First-principles data

Within PBEsol+SOC, TaYNiSrO6 (#216) (remark: another spin order may be lower) is found to have a magnetic moment per formula unit of 2.00 μB.

Within DFT (LDA), titanium niobium oxide (TiNbO4) (#119) is found to have a magnetic moment per formula unit of 0.00 μB.

Within r2SCAN+rVV10, Bi4Y3O8Cl5 (#99) is found to have a magnetic moment of 0.00 μB per formula unit.

Within vdW-DF3-opt2, intermetallic Ni2HfGa (#225) is found to have a net magnetic moment of 0.00 μB per formula unit.